DFT results

Cu3MgCa2As3 (No. 194) | r2SCAN+rVV10 | ρ_calc: 5.22 g cm⁻³ | formation energy ΔEcp relative to the most competing phases: 29 meV/atom | cohesive energy of the solid: 3.86 eV/atom
Cs3BO3 (No. 5), without spin polarization | PBE | ρ_calc: 4.28 g cm⁻³ | cohesive energy of the solid: 4.37 eV/atom
TbAuSn (P63mc) | r2SCAN | ρ_calc: 11.15 g cm⁻³ | formation energy ΔEcp relative to the most competing phases: 52 meV/atom | N(EF): 0.12 per eV per atom
Pd4Fe2As (No. 115) | r2SCAN | ρ_calc: 9.54 g cm⁻³ | formation energy ΔEcp relative to the most competing phases: 126 meV/atom | cohesive energy of the solid: 4.22 eV/atom | N(EF): 0.55 per eV per atom
TaMnN2 (No. 63) | r2SCAN | ρ_calc: 10.56 g cm⁻³ | formation energy ΔEcp relative to the most competing phases: 97 meV/atom | cohesive energy of the solid: 6.10 eV/atom | N(EF): 0.13 per eV per atom
Bi2LuLiCs2 (No. 115) | r2SCAN | ρ_calc: 6.02 g cm⁻³ | formation energy ΔEcp relative to the most competing phases: -41 meV/atom | cohesive energy of the solid: 2.72 eV/atom
NbTeSe (No. 51) | r2SCAN+D4 | ρ_calc: 6.68 g cm⁻³ | N(EF): 0.69 per eV per atom
CaSr2Ra (No. 123) | r2SCAN | ρ_calc: 3.21 g cm⁻³ | formation energy ΔEcp relative to the most competing phases: 53 meV/atom | cohesive energy of the solid: 1.73 eV/atom | N(EF): 1.10 per eV per atom
BiSbTe (P3m1) | r2SCAN+rVV10 | ρ_calc: 7.59 g cm⁻³ | formation energy ΔEcp relative to the most competing phases: 8 meV/atom | cohesive energy of the solid: 2.76 eV/atom | N(EF): 0.04 per eV per atom
MoTl2O6 (No. 121) | r2SCAN+U | ρ_calc: 7.90 g cm⁻³ | formation energy ΔEcp relative to the most competing phases: 52 meV/atom
TlLi2 (No. 191) | r2SCAN | ρ_calc: 6.35 g cm⁻³ | formation energy ΔEcp relative to the most competing phases: 38 meV/atom | cohesive energy of the solid: 1.98 eV/atom | N(EF): 0.29 per eV per atom
AgCsBr3 (No. 139) | r2SCAN | ρ_calc: 4.92 g cm⁻³ | cohesive energy of the solid: 2.61 eV/atom | N(EF): 0.19 per eV per atom
Ti4Li3O9 (No. 12) | r2SCAN | ρ_calc: 3.83 g cm⁻³ | cohesive energy of the solid: 6.04 eV/atom | N(EF): 0.16 per eV per atom
Cs2TcBr4Cl (P4/mmm) | r2SCAN+rVV10 | ρ_calc: 4.15 g cm⁻³ | formation energy ΔEcp relative to the most competing phases: 102 meV/atom | cohesive energy of the solid: 3.32 eV/atom | N(EF): 0.16 per eV per atom
AlBiCl6 (No. 14) | r2SCAN+rVV10 | ρ_calc: 3.28 g cm⁻³ | formation energy ΔEcp relative to the most competing phases: 7 meV/atom | cohesive energy of the solid: 3.30 eV/atom
Ti3P (No. 223) | r2SCAN | ρ_calc: 4.92 g cm⁻³ | cohesive energy of the solid: 4.97 eV/atom | N(EF): 1.388 per eV per atom; vs measured: Ti3P (P42/n): density = 4.64 g/cm³ (X-ray)